DFT results

Q: What does r2SCAN shifted to the HSE06 gap give for NaBaUN₃ (sodium barium uranium nitride) in C2/c?
A: The computed excess of the optical onset over the energy gap is 0.37 eV, the direct-transition absorption onset at α = 10 × 10⁴ cm⁻¹ is 2.71 eV, the direct-transition absorption coefficient α(589 nm) is 0.00 per μm and the ideal PCE at 0.5 μm absorber thickness (direct transitions only) is 12.5 %.

Q: What does r2SCAN+rVV10 shifted to the HSE06 gap give for Cs3Ba2NpS6 in C2/m?
A: The computed excess of the optical onset over the energy gap is 0.41 eV and the direct-transition absorption onset at α = 10 × 10⁴ cm⁻¹ is 2.70 eV.

Q: What does r2SCAN shifted to the HSE06 gap give for Na$_{2}$Tl$_{3}$RhF$_{9}$ in P$\bar{3}$m1?
A: The computed excess of the optical onset over the energy gap is 0.04 eV, the direct-transition absorption onset at α = 10 × 10⁴ cm⁻¹ is 0.84 eV, the direct-transition absorption coefficient α(589 nm) is 0.94 per μm and the ideal PCE at 0.5 μm absorber thickness (direct transitions only) is 20.8 %.

Task: estimate the r2SCAN shifted to the HSE06 gap result for anduoite (RuAs$_{2}$).
Answer: computed excess of the optical onset over the energy gap 0.61 eV, direct-transition absorption onset at α = 10 × 10⁴ cm⁻¹ 1.93 eV, direct-transition absorption coefficient α(589 nm) 25 per μm and ideal PCE at 0.5 μm absorber thickness (direct transitions only) 15.8 %

Task: estimate the r2SCAN shifted to the HSE06 gap result for EuReH$_{9}$ in Cmcm.
Answer: computed excess of the optical onset over the energy gap 0.03 eV, direct-transition absorption onset at α = 10 × 10⁴ cm⁻¹ 2.84 eV, direct-transition absorption coefficient α(589 nm) 0.00 per μm and ideal PCE at 0.5 μm absorber thickness (direct transitions only) 11.4 %

Task: estimate the r2SCAN shifted to the HSE06 gap result for Na$_{2}$CS$_{3}$ in C2/c.
Answer: computed excess of the optical onset over the energy gap 0.61 eV, direct-transition absorption onset at α = 10 × 10⁴ cm⁻¹ 3.39 eV, direct-transition absorption coefficient α(589 nm) 0.00 per μm and ideal PCE at 0.5 μm absorber thickness (direct transitions only) 5.4 %

Q: What does r2SCAN+rVV10 shifted to the HSE06 gap give for Cs$_{2}$TaI$_{4}$Cl$_{2}$ in C2/m?
A: The computed excess of the optical onset over the energy gap is 0.12 eV, the direct-transition absorption onset at α = 10 × 10⁴ cm⁻¹ is 2.53 eV, the direct-transition absorption coefficient α(589 nm) is 0.065 per μm and the ideal PCE at 0.5 μm absorber thickness (direct transitions only) is 11.9 %.

Task: estimate the r2SCAN+rVV10 shifted to the HSE06 gap result for CsNpTe$_{2}$Cl in P2$_{1}$/m.
Answer: computed excess of the optical onset over the energy gap 0.07 eV, direct-transition absorption onset at α = 10 × 10⁴ cm⁻¹ 1.72 eV, direct-transition absorption coefficient α(589 nm) 15 per μm and ideal PCE at 0.5 μm absorber thickness (direct transitions only) 29.8 %

Q: What does r2SCAN+U shifted to the HSE06 gap give for V$_{3}$O$_{4}$F$_{2}$ in P2$_{1}$?
A: The computed excess of the optical onset over the energy gap is 0.00 eV, the direct-transition absorption onset at α = 10 × 10⁴ cm⁻¹ is 1.46 eV, the direct-transition absorption coefficient α(589 nm) is 22 per μm and the ideal PCE at 0.5 μm absorber thickness (direct transitions only) is 32.9 %.

Q: What does r2SCAN+rVV10 shifted to the HSE06 gap give for Zn$_{4}$MnTe$_{4}$Se in I$\bar{4}$?
A: The computed excess of the optical onset over the energy gap is 0.03 eV, the direct-transition absorption onset at α = 10 × 10⁴ cm⁻¹ is 3.04 eV, the direct-transition absorption coefficient α(589 nm) is 0.00 per μm and the ideal PCE at 0.5 μm absorber thickness (direct transitions only) is 12.9 %.

Task: estimate the r2SCAN+rVV10 shifted to the HSE06 gap result for Sn$_{3}$GeS$_{6}$ in P2$_{1}$/m.
Answer: computed excess of the optical onset over the energy gap 0.19 eV, direct-transition absorption onset at α = 10 × 10⁴ cm⁻¹ 1.91 eV, direct-transition absorption coefficient α(589 nm) 12 per μm and ideal PCE at 0.5 μm absorber thickness (direct transitions only) 26.1 %

Q: What does r2SCAN+U shifted to the HSE06 gap give for ScV$_{2}$O$_{6}$ in Cm?
A: The computed excess of the optical onset over the energy gap is 0.01 eV, the direct-transition absorption onset at α = 10 × 10⁴ cm⁻¹ is 2.52 eV, the direct-transition absorption coefficient α(589 nm) is 0.00 per μm and the ideal PCE at 0.5 μm absorber thickness (direct transitions only) is 13.5 %.